First-principles data

At the r2SCAN level, Rh2LaAs2 (space group C2/m, No. 12) shows an elastic constant (C44) of 15.0 GPa, an elastic constant (C55) of 64.9 GPa, an elastic constant (C66) of 58.1 GPa, an elastic constant (C15) of 28.6 GPa, an elastic constant (C25) of 1.1 GPa and an elastic constant (C35) of 7.0 GPa.